orthorhombic LaSnO in Cmcm, no. 63
functional: r²SCAN
net magnetic moment: 0.00 μB/formula unit